Computed values

Boltzmann equation in r2SCAN+rVV10, with Sc's mass set to 175 gives ScSiTe3 (space group R-3) (temperature: 300, mass of: Sc, mass: 175.0) (remark: relaxed again to a c axis 8% shorter than its try's) a relative coherence contribution to the lattice thermal conductivity at 300 K (BTE, r2SCAN, one element's mass changed) of 1.91 %, a 4-phonon to total scattering rate ratio τ_4ph⁻¹/τ_tot⁻¹ for heat-carrying modes with one element's mass rescaled (phonon BTE, r2SCAN, 300 K) of 6.9 %, a mean free path Λ50 at which the normalized cumulative κ_lat reaches 0.5 (r²SCAN BTE, one element's mass modified, T = 300 K) of 54.9 nm, a lattice thermal conductivity along the a axis at 300 K from the Boltzmann transport equation in r2SCAN with the atomic mass of one element changed of 5.44 W/(m·K), a κL along b at 300 K (r2SCAN, phonon BTE, modified mass for one element) of 5.44 W/(m·K) and a c-axis lattice thermal conductivity at 300 K from the Boltzmann transport equation in r2SCAN with the atomic mass of one element altered of 0.98 W/(m·K).

Boltzmann equation in r2SCAN, with Ge's mass set to 118.7 gives Ga2GeTe (space group I-42d, no. 122) (temperature: 300, mass of: Ge, mass: 118.7) a relative coherence contribution to the lattice thermal conductivity at 300 K (BTE, r2SCAN, one element's mass changed) of 1.00 %, a 4-phonon to total scattering rate ratio τ_4ph⁻¹/τ_tot⁻¹ for heat-carrying modes with one element's mass rescaled (phonon BTE, r2SCAN, 300 K) of 10.0 %, a mean free path Λ50 at which the normalized cumulative κ_lat reaches 0.5 (r²SCAN BTE, one element's mass modified, T = 300 K) of 109.2 nm, a lattice thermal conductivity along the a axis at 300 K from the Boltzmann transport equation in r2SCAN with the atomic mass of one element changed of 10.80 W/(m·K), a κL along b at 300 K (r2SCAN, phonon BTE, modified mass for one element) of 10.80 W/(m·K) and a c-axis lattice thermal conductivity at 300 K from the Boltzmann transport equation in r2SCAN with the atomic mass of one element altered of 9.76 W/(m·K).

Boltzmann equation in r2SCAN, with Ta's mass set to 92.9 gives YTaNb2O6 (space group C2221) (temperature: 300, mass of: Ta, mass: 92.9) a relative coherence contribution to the lattice thermal conductivity at 300 K (BTE, r2SCAN, one element's mass changed) of 0.99 %, a 4-phonon to total scattering rate ratio τ_4ph⁻¹/τ_tot⁻¹ for heat-carrying modes with one element's mass rescaled (phonon BTE, r2SCAN, 300 K) of 3.4 %, a mean free path Λ50 at which the normalized cumulative κ_lat reaches 0.5 (r²SCAN BTE, one element's mass modified, T = 300 K) of 42.6 nm, a lattice thermal conductivity along the a axis at 300 K from the Boltzmann transport equation in r2SCAN with the atomic mass of one element changed of 37.55 W/(m·K), a κL along b at 300 K (r2SCAN, phonon BTE, modified mass for one element) of 34.89 W/(m·K) and a c-axis lattice thermal conductivity at 300 K from the Boltzmann transport equation in r2SCAN with the atomic mass of one element altered of 10.69 W/(m·K).

Boltzmann equation in r2SCAN+rVV10, with In's mass set to 69.7 gives Mg2In2Te5 (space group P-3m1) (temperature: 300, mass of: In, mass: 69.7) a relative coherence contribution to the lattice thermal conductivity at 300 K (BTE, r2SCAN, one element's mass changed) of 7.75 %, a 4-phonon to total scattering rate ratio τ_4ph⁻¹/τ_tot⁻¹ for heat-carrying modes with one element's mass rescaled (phonon BTE, r2SCAN, 300 K) of 16.4 %, a mean free path Λ50 at which the normalized cumulative κ_lat reaches 0.5 (r²SCAN BTE, one element's mass modified, T = 300 K) of 16.1 nm, a lattice thermal conductivity along the a axis at 300 K from the Boltzmann transport equation in r2SCAN with the atomic mass of one element changed of 2.11 W/(m·K), a κL along b at 300 K (r2SCAN, phonon BTE, modified mass for one element) of 2.11 W/(m·K) and a c-axis lattice thermal conductivity at 300 K from the Boltzmann transport equation in r2SCAN with the atomic mass of one element altered of 0.62 W/(m·K).

Boltzmann equation in r2SCAN+rVV10, with Hg's mass set to 112.4 gives CuHg2AlTe4 (space group I-4) (temperature: 300, mass of: Hg, mass: 112.4) a relative coherence contribution to the lattice thermal conductivity at 300 K (BTE, r2SCAN, one element's mass changed) of 6.00 %, a 4-phonon to total scattering rate ratio τ_4ph⁻¹/τ_tot⁻¹ for heat-carrying modes with one element's mass rescaled (phonon BTE, r2SCAN, 300 K) of 32.0 %, a mean free path Λ50 at which the normalized cumulative κ_lat reaches 0.5 (r²SCAN BTE, one element's mass modified, T = 300 K) of 64.9 nm, a lattice thermal conductivity along the a axis at 300 K from the Boltzmann transport equation in r2SCAN with the atomic mass of one element changed of 1.55 W/(m·K), a κL along b at 300 K (r2SCAN, phonon BTE, modified mass for one element) of 1.55 W/(m·K) and a c-axis lattice thermal conductivity at 300 K from the Boltzmann transport equation in r2SCAN with the atomic mass of one element altered of 1.58 W/(m·K).